{"compound": "Si: silicon with 2 C, 1 N and 1 H added, and 1 Si removed, structure af9955", "method": "PBEsol", "ΔE vs. initial structure [eV]": -2.35}